crystal  space group  case  theory  result
tetragonal ScInN₂  I4₁/amd  -  DFT-r2SCAN  lowest optical phonon at the zone centre (negative if imaginary) 146.1 cm⁻¹; mean lattice thermal conductivity at 300 K 14.30 W/(m K); lattice thermal conductivity across the c axis at 300 K 14.59 W/(m K); lattice thermal conductivity along the c axis at 300 K 13.72 W/(m K); mean lattice thermal conductivity at 300 K with a single isotope of each element 14.31 W/(m K)
rhombohedral Ga₃AlAs₂Sb₂  R3m  +2% uniaxial strain along [1-100], other dimensions held  MACE-MPA-0 (machine-learned potential)  lowest optical phonon at the zone centre (negative if imaginary) 41.10 cm⁻¹
rhombohedral MgCd₃SSe₃  R3m  +2% biaxial strain in the (0001) plane  DFT-PBEsol  lowest optical phonon at the zone centre (negative if imaginary) 29.76 cm⁻¹
Mg3HgSe4  R-3m  -  DFT-r2SCAN  lowest optical phonon at the zone centre (negative if imaginary) -34.75 cm⁻¹